{"formula": "La6P2NSe3", "sg": "C2/m", "xc": "r2SCAN+rVV10", "energy above the convex hull [meV per atom]": 46, "cohesive energy (E_coh) [eV/atom]": 5.80, "N(EF) [per eV per atom]": 0.40, "Sommerfeld parameter γ from the bare DOS at EF [mJ/(mol K²)]": 11.4, "mass density [g/cm^3]": 6.06}
{"formula": "C14H10HgN6S2", "sg": "C2/c", "xc": "r2SCAN+rVV10", "lattice vibrational entropy at 50 K [J/(mol K)]": 82, "lattice vibrational entropy at 100 K [J/(mol K)]": 182, "lattice vibrational entropy at 200 K [J/(mol K)]": 337, "lattice vibrational entropy at 298 K [J/(mol K)]": 462, "lattice vibrational entropy at 600 K [J/(mol K)]": 779, "lattice vibrational entropy at 1000 K [J/(mol K)]": 1092}
{"formula": "beta-TaNO", "sg": "P21/c", "xc": "PET-OMAD-S (machine-learned potential)", "minimum optical phonon frequency ω_min at the Γ point (imaginary modes negative) [cm⁻¹]": 130.1, "coefficient of linear expansion at room temperature averaged over the three principal axes [ppm/°C]": 3.795, "Gruneisen gamma at room temperature": 1.138, "Cp(300 K) [J/(mol K)]": 53.67, "S at 298.15 K [J/(mol K)]": 49.62}
{"formula": "MoPt", "sg": "Pmma", "xc": "PBEsol+DMFT", "γel [mJ/(mol K²)]": 4.238}
{"formula": "FeRu₄Al₅", "sg": "P4/mmm, no. 123", "xc": "r2SCAN", "energy above the convex hull [meV per atom]": 49, "cohesive energy (E_coh) [eV/atom]": 5.41, "N(EF) [per eV per atom]": 0.53, "Sommerfeld parameter γ from the bare DOS at EF [mJ/(mol K²)]": 12.5, "mass density [g/cm^3]": 7.48}
{"formula": "Ca₂LaYTe₄", "sg": "P2/m, no. 10", "xc": "r2SCAN+rVV10", "energy above the convex hull [meV per atom]": 43, "cohesive energy (E_coh) [eV/atom]": 4.65, "N(EF) [per eV per atom]": 0.46, "Sommerfeld parameter γ from the bare DOS at EF [mJ/(mol K²)]": 8.64, "mass density [g/cm^3]": 5.41, "E_form (SOC) [eV/atom]": -1.768}
{"formula": "Y2RhIr", "sg": "Fm-3m", "xc": "r2SCAN", "energy above the convex hull [meV per atom]": 0.0, "cohesive energy (E_coh) [eV/atom]": 6.09, "N(EF) [per eV per atom]": 0.35, "Sommerfeld parameter γ from the bare DOS at EF [mJ/(mol K²)]": 3.28, "mass density [g/cm^3]": 9.86, "E_form (SOC) [eV/atom]": -0.877}
{"formula": "CoTe", "sg": "P4/nmm, no. 129", "case": "two-dimensional structure, 2 layers", "xc": "PBEsol+DMFT", "γel [mJ/(mol K²)]": 8.320}
{"formula": "Ca₂Au₅Al₂", "sg": "P4/mmm, no. 123", "xc": "r2SCAN", "energy above the convex hull [meV per atom]": 86, "cohesive energy (E_coh) [eV/atom]": 3.79, "N(EF) [per eV per atom]": 0.33, "Sommerfeld parameter γ from the bare DOS at EF [mJ/(mol K²)]": 7.02, "mass density [g/cm^3]": 10.16, "E_form (SOC) [eV/atom]": -0.633}
{"formula": "Zr₈NbBi₂", "sg": "C2/m, no. 12", "xc": "r2SCAN", "energy above the convex hull [meV per atom]": 84, "cohesive energy (E_coh) [eV/atom]": 5.29, "N(EF) [per eV per atom]": 0.83, "Sommerfeld parameter γ from the bare DOS at EF [mJ/(mol K²)]": 21.6, "mass density [g/cm^3]": 8.18, "E_form (SOC) [eV/atom]": -0.131}
{"formula": "TaCo₄Ga₃(100) surface", "sg": "I4/mmm, no. 139", "case": "6.1 Å film", "xc": "PBEsol+DMFT", "γel [mJ/(mol K²)]": 18.080}
{"formula": "FePt₁₂Al₃", "sg": "P4/mmm, no. 123", "xc": "r2SCAN", "energy above the convex hull [meV per atom]": 12, "cohesive energy (E_coh) [eV/atom]": 5.84, "N(EF) [per eV per atom]": 0.69, "Sommerfeld parameter γ from the bare DOS at EF [mJ/(mol K²)]": 26.1, "mass density [g/cm^3]": 17.5, "E_form (SOC) [eV/atom]": -0.590}
{"formula": "Ag₂SeBr₅", "sg": "Cmcm, no. 63", "xc": "r2SCAN+rVV10", "energy above the convex hull [meV per atom]": 67, "cohesive energy (E_coh) [eV/atom]": 2.28, "N(EF) [per eV per atom]": 0.06, "Sommerfeld parameter γ from the bare DOS at EF [mJ/(mol K²)]": 1.20, "mass density [g/cm^3]": 5.10}
{"formula": "HfV₂SSe₅", "sg": "P3m1, no. 156", "case": "on the lattice of HfZr2SSe5", "xc": "PBEsol+DMFT", "γel [mJ/(mol K²)]": 118.08}
{"formula": "MgFeP", "sg": "Pnma, no. 62", "xc": "r2SCAN", "energy above the convex hull [meV per atom]": 103, "cohesive energy (E_coh) [eV/atom]": 3.73, "N(EF) [per eV per atom]": 0.35, "Sommerfeld parameter γ from the bare DOS at EF [mJ/(mol K²)]": 2.46, "mass density [g/cm^3]": 4.31}
{"formula": "Ni₄Ta₂O₉", "sg": "P-3c1, no. 165", "xc": "r2SCAN+U", "heat capacity Cv at 50 K [J/(mol K)]": 36, "heat capacity Cv at 100 K [J/(mol K)]": 112, "heat capacity Cv at 200 K [J/(mol K)]": 228, "heat capacity Cv at 298 K [J/(mol K)]": 288, "heat capacity Cv at 600 K [J/(mol K)]": 348, "heat capacity Cv at 1000 K [J/(mol K)]": 364}